formula, symmetry, system, method, remark, result, observed
orthorhombic Fe2OF3, "Imma, orthorhombic", -, r2SCAN+U, -, elastic constant (C11) 234 GPa; elastic constant (C12) 110 GPa; elastic constant (C13) 98.9 GPa; elastic constant (C22) 219 GPa; elastic constant (C23) 54.0 GPa; elastic constant (C33) 225 GPa, -
Bi4Te3S3, R3m, -, HSE06+D3, -, formation energy -0.33 eV/atom, -
triclinic Bi2I5Br, "P1, triclinic", -, r²SCAN, doubtful: it includes the strain energy of another functional's geometry, formation energy -0.75 eV/atom, -
La2Si3O9, P63/m, "(10-10) surface, ending in 2 O over 2 O and 2 La", r²SCAN, -, filled surface states above valence top 0.65 eV; tensile surface stress averaged over directions 0.8 N/m, -
rock-salt SnSe, Fm-3m, electrons, r2SCAN + spin-orbit coupling, "The undoped crystal's own electrons and holes change the coefficient by 10 μV/K or more up to 10¹⁸ per cm³ at 300 K, up to 10¹⁹ at 600 K and up to 10²⁰ at 900 K, and the second set's often at heavier doping and lower temperature too. Those values hang on the gap, and on giving electrons and holes the same relaxation time. r2SCAN usually makes a gap too narrow. HSE06 gives these bands a gap of 0.20 eV", Seebeck coefficient at 900 K (doping 1e+18 per cm³) -11 μV/K; Seebeck coefficient at 900 K (doping 1e+19 per cm³) -36 μV/K; Seebeck coefficient at 900 K (doping 1e+20 per cm³) -155 μV/K; Seebeck coefficient at 900 K (doping 1e+21 per cm³) -89 μV/K, -
orthorhombic La2CuGa3, "Fmmm, orthorhombic", -, r²SCAN, -, mean Bader basin volume (La) 23.8 Å³; mean Bader basin volume (Cu) 20.1 Å³; mean Bader basin volume (Ga) 23.9 Å³, -
rhombohedral Sc4RuPd2Sn, "R-3m, rhombohedral", -, r²SCAN, -, colour CIELAB (L*) 70; colour CIELAB (a*) -1; colour CIELAB (b*) -4; colour CIELAB (C*) 4, -
tetragonal FeCoGaAl, "I-4m2, tetragonal", -, r²SCAN, -, field gradient Vzz (Ga) -1.46 ×10²¹ V/m²; field gradient's asymmetry (Ga) 0.00; quadrupole coupling size (Ga) 6.04 MHz; highest NQR line (Ga) 3.02 MHz; field gradient Vzz (Al) -0.84 ×10²¹ V/m²; field gradient's asymmetry (Al) 0.00, -
monoclinic BaAg2SnS2Se2, "C2, monoclinic", -, HSE, -, lowest optical phonon at the zone centre (negative if imaginary) 37.39 cm⁻¹, -
monoclinic Cd5ZnS2Se4, "Cm, monoclinic", "V_Cd× defect (site 3 of 5), 36-atom cell, chemical potentials of the pure elements", GGA-PBEsol, -, formation energy 3.46 eV, -
monoclinic SmZrF7, "P2_1, monoclinic", -, r²SCAN, 4f moments left out, net magnetic moment 0.00 μB/atom, -
Eu2O2Te, I4/mmm, -, r²SCAN, -, net magnetic moment 2.44 μB/atom, -
orthorhombic La2In3Ge3, "Pmmm, orthorhombic", -, r²SCAN, -, formation energy -0.51 eV/atom, -
monoclinic Ca4Nb2O9, "P2_1/c, monoclinic", "V_Nb defect, crystallographic site 4e, x/a = 0.33, y/b = 0.51, z/c = 0.16", HSE, -, transition level above valence band (+3/+2) 1.43 eV; transition level below conduction band (+3/+2) 3.52 eV; transition level above valence band (-1/-3) 2.03 eV; transition level below conduction band (-1/-3) 2.92 eV; transition level above valence band (-3/-5) 3.28 eV; transition level below conduction band (-3/-5) 1.67 eV, -
tetragonal ZrMnCoP2, "I-4m2, tetragonal", -, r²SCAN, -, states at the Fermi level 0.48 per eV per atom, -
tetragonal Ga2CS, "P-4m2, tetragonal", -, PET-OMAD-S+D3(BJ) (machine-learned potential), without LO-TO splitting, highest zone-center phonon frequency 662 cm-1, -
PdGe deposited on Ge(110), -, -, r²SCAN, -, interface energy 0.92 J/m², -
TiFe2Co3, Cmmm, -, r²SCAN, -, net magnetic moment 1.76 μB/atom, -
monoclinic Pb2Au4O8(O2), "P2/c, monoclinic", -, r2SCAN+rVV10, -, volume 15.4 Å³/atom, -
rhombohedral Ti2GaN, "R-3m, rhombohedral", -, GGA-PBEsol, -, bulk modulus 167 GPa, Ti2GaN (P63/mmc): bulk modulus 189 GPa (anvil cell compression)
junction between In0.125Ga0.875As0.125Sb0.875 and In0.5625Ga0.4375As0.5625Sb0.4375 (substrate: InAs(001)), -, -, HSE06 + spin-orbit coupling, -, electron barrier from the first layer into the second -0.392 eV; hole barrier from the first layer into the second 0.240 eV; calculated first layer's gap 0.422 eV; calculated second layer's gap 0.271 eV, -
orthorhombic Ag3Au3Zn2, "Cmcm, orthorhombic", -, r²SCAN, -, field gradient Vzz (Zn) 4.64 ×10²¹ V/m²; field gradient's asymmetry (Zn) 0.57; quadrupole coupling size (Zn) 13.7 MHz; highest NQR line (Zn) 3.89 MHz, -
trigonal CsInW2O8, "P-3m1, trigonal", -, r²SCAN, -, volume 20.4 Å³/atom, -
rhombohedral LaZnAsSe, "R-3m, rhombohedral", -, r2SCAN+rVV10, -, rms displacement along one axis at 0 K (La) 0.039 Å; rms displacement along one axis at 0 K (Zn) 0.050 Å; rms displacement along one axis at 0 K (As) 0.042 Å; rms displacement along one axis at 0 K (Se) 0.046 Å, -